Within HSE, the C$_\text{i}$ defect in glassy Hf$_2$Si$_2$N$_2$O$_5$ (⟨…⟩ over sites) (remark: this method missed its lab check in oxides; a learned potential made the glass) is found to have a vertical charge transition level above the VBM, charge -1 to -2 of 3.91 eV, an E$_{CBM}$ − ε$_{vert}$(-1→-2) of 0.47 eV, a vertical charge transition level above the VBM, charge -2 to -1 of 1.41 eV and an E$_{CBM}$ − ε$_{vert}$(-2→-1) of 2.97 eV.